Mn3 N1 Zn2 (space group P4_132, #213) by DFT-r2SCAN → first-neighbor distance r(Mn–N) 2.05 Å, minimum Zn–Zn interatomic distance 2.44 Å
C16H10Cl2N2O4 (space group P2_1/c, #14) by r2SCAN+rVV10 → first-neighbor distance r(H–N) 1.06 Å, first-neighbor distance r(C–H) 1.08 Å, first-neighbor distance r(C–O) 1.24 Å, minimum C–C interatomic distance 1.38 Å, first-neighbor distance r(C–Cl) 1.74 Å
As1 B1 La2 Pd6 (space group R-3m, #166) by DFT-r2SCAN → first-neighbor distance r(Pd–B) 2.08 Å, first-neighbor distance r(Pd–As) 2.59 Å, first-neighbor distance r(La–Pd) 3.01 Å
Br10 Rh1 Y6 (space group P-1, #2) by r2SCAN+rVV10 → first-neighbor distance r(Y–Rh) 2.61 Å, first-neighbor distance r(Y–Br) 2.79 Å
Br6 Ce1 Cs1 Li2 (space group R-3, #148) by r2SCAN+U → first-neighbor distance r(Li–Br) 2.75 Å, first-neighbor distance r(Ce–Br) 2.92 Å, first-neighbor distance r(Cs–Br) 3.65 Å
S3 Sb2 (space group P-1, #2) by r2SCAN+rVV10 → first-neighbor distance r(Sb–S) 2.45 Å
Cl8 In2 Np1 (space group C2/m, #12) by r2SCAN+rVV10 → first-neighbor distance r(In–Cl) 2.36 Å, first-neighbor distance r(Np–Cl) 2.51 Å
Ca2ZnBi2 (space group Ibam) by r2SCAN+rVV10 → first-neighbor distance r(Zn–Bi) 2.79 Å, first-neighbor distance r(Ca–Zn) 3.11 Å
Ba4PdIn3 (space group Pmm2) by DFT-r2SCAN → first-neighbor distance r(Pd–In) 2.76 Å, minimum In–In interatomic distance 2.94 Å, first-neighbor distance r(Ba–Pd) 3.46 Å, first-neighbor distance r(Ba–In) 3.49 Å
Cu1 Ge1 O5 Sb1 (space group C2/c, #15) by DFT-r2SCAN → first-neighbor distance r(Ge–O) 1.75 Å, first-neighbor distance r(Cu–O) 1.94 Å, first-neighbor distance r(Sb–O) 1.97 Å
Nb1 Pd12 Zn3 (space group P4/mmm, #123) by DFT-r2SCAN → first-neighbor distance r(Pd–Zn) 2.70 Å, minimum Pd–Pd interatomic distance 2.74 Å, first-neighbor distance r(Nb–Pd) 2.75 Å
Hf1 Si1 Zn2 (space group P4/mmm, #123) by DFT-r2SCAN → first-neighbor distance r(Hf–Si) 2.74 Å, minimum Zn–Zn interatomic distance 2.74 Å
CaScPd2Al4 (space group Amm2) by DFT-r2SCAN → first-neighbor distance r(Pd–Al) 2.53 Å, first-neighbor distance r(Sc–Pd) 2.76 Å, first-neighbor distance r(Ca–Pd) 2.77 Å
Fe4 Pd4 Rh1 (space group I4/mmm, #139) by DFT-r2SCAN → first-neighbor distance r(Fe–Pd) 2.59 Å, first-neighbor distance r(Fe–Rh) 2.62 Å
C12H8Ag2N8O6 (space group C2/c) by r2SCAN+rVV10 → first-neighbor distance r(C–H) 1.08 Å, first-neighbor distance r(O–N) 1.25 Å, minimum N–N interatomic distance 1.32 Å, first-neighbor distance r(C–N) 1.33 Å, first-neighbor distance r(Ag–N) 2.22 Å
Bi2 La5 Sn2 (space group Cmce, #64) by r2SCAN+rVV10 → minimum Sn–Sn interatomic distance 3.14 Å, first-neighbor distance r(La–Sn) 3.29 Å, first-neighbor distance r(La–Bi) 3.35 Å
Bi1 F1 Sr1 Zn1 (space group P4/nmm, #129) by DFT-r2SCAN → first-neighbor distance r(Sr–F) 2.53 Å, first-neighbor distance r(Zn–Bi) 2.80 Å
Ge2 La5 Sb1 (space group I4/mcm, #140) by DFT-r2SCAN → first-neighbor distance r(La–Ge) 3.07 Å, first-neighbor distance r(La–Sb) 3.52 Å
Cs1 Rb2 Te2 (space group Cmcm, #63) by r2SCAN+rVV10 → minimum Te–Te interatomic distance 3.04 Å, first-neighbor distance r(Rb–Te) 3.52 Å, first-neighbor distance r(Cs–Te) 3.77 Å
InNb2O6 (space group C2/m) by DFT-r2SCAN → first-neighbor distance r(Nb–O) 1.85 Å, first-neighbor distance r(In–O) 2.27 Å
Dy2Y2BICl4 (space group C2/m) by r2SCAN+rVV10 → first-neighbor distance r(Y–B) 2.47 Å, first-neighbor distance r(Dy–B) 2.56 Å, first-neighbor distance r(Y–Cl) 2.72 Å, first-neighbor distance r(Dy–I) 3.18 Å
B7 Bi3 O12 (space group P-1, #2) by DFT-r2SCAN → first-neighbor distance r(B–O) 1.34 Å, first-neighbor distance r(Bi–O) 2.35 Å
Cl4 Fe1 H1 (space group P2_1/m, #11) by r2SCAN+U+rVV10 → first-neighbor distance r(H–Cl) 1.29 Å, first-neighbor distance r(Fe–Cl) 2.15 Å
Cl8 Cu2 Rb1 Zr1 (space group P-1, #2) by r2SCAN+rVV10 → first-neighbor distance r(Cu–Cl) 2.21 Å, first-neighbor distance r(Zr–Cl) 2.42 Å, first-neighbor distance r(Rb–Cl) 3.25 Å